Simulation summary

r2SCAN meta-GGA gives the 119Sn nuclear gamma resonance (NGR) spectrum of Sc6Sn2C (space group Fm-3m) an isomer shift against CaSnO3 or SnO2 (Sn) of 1.58 mm/s and a quadrupole splitting (Sn) of 0.00 mm/s. DFT-LDA gives RuCuAl4 (space group P4/mmm) (remark: doubtful: the k-mesh, or the interpolation on it, may be too coarse) a density of states within about 0.2 eV of the Fermi level of 0.463 states/eV per atom.